Computed values

- La5Ge3 (P63/mcm): DFT-LDA magnetic moment per formula unit 0.00 μB
- Cd2OF2 (P-4m2): r2SCAN+D4 total magnetic moment per formula unit 0.00 μ_B
- inverse perovskite PbBa3O: r2SCAN+rVV10 net moment per formula unit 0.00 μB
- Ba4ZrO6 (R-3c): r2SCAN meta-GGA magnetic moment per formula unit 0.00 μB
- CuCs3O2 (P2_1/m): r2SCAN meta-GGA net magnetic moment 0.00 μB per formula unit
- Pd2As (Fm-3m): r2SCAN meta-GGA total spin moment 0.00 μB per formula unit
- Pt2B (P-3m1): r2SCAN+rVV10 magnetic moment 0.00 μB per formula unit
- AlSrSbTe4 (Pnma): r2SCAN meta-GGA magnetic moment per formula unit 0.00 μB
- PtBaC3 (R-3m): r2SCAN meta-GGA total magnetic moment per formula unit 0.00 μ_B
- HgRuBa2O6 (Fm-3m): BEEF-vdW (remark: another spin order may be lower) total magnetic moment 2.0 μB/formula unit
- Al2Ho (P6/mmm): r2SCAN meta-GGA (remark: 4f moments left out) total spin moment 0.00 μB/formula unit
- Bi8Te9 (R-3m): r2SCAN+rVV10 magnetic moment per formula unit 0.00 μB
- Ti2Hf (P6/mmm): r2SCAN meta-GGA net moment per formula unit 0.00 μB
- cesium sodium bismuth chloride (Fm-3m): r2SCAN+rVV10 net moment per formula unit 0.00 μB
- Ni3Sn2S2 (I213): r2SCAN meta-GGA magnetic moment 0.00 μB/formula unit
- MnSn2TaO8 (Cmm2): HSE12 (remark: another spin order may be lower) net magnetic moment 4.00 μB per formula unit
- Ruddlesden-Popper ZrBa2O4: r2SCAN meta-GGA net moment 0.00 μB/formula unit
- Ag2Cs2F9 (I-42m): r2SCAN meta-GGA magnetic moment 1.00 μB/formula unit
- ScTmO3 (R32): r2SCAN meta-GGA (remark: 4f moments left out) net moment per formula unit 0.00 μB
- Be18Co2Mo3 (Fd-3m): r2SCAN meta-GGA net magnetic moment 0.00 μB/formula unit
- LiSrBiTe (I4/mmm): DFT (PBE) magnetic moment 0.00 μB/formula unit
- LiZnGeO5B (Pbam): r2SCAN meta-GGA net magnetic moment 0.00 μB per formula unit
- Co5Nb (Cmmm): r2SCAN meta-GGA magnetic moment per formula unit 6.45 μB
- TcMnBa2O6 (R3m): r2SCAN+U magnetic moment 0.00 μB/formula unit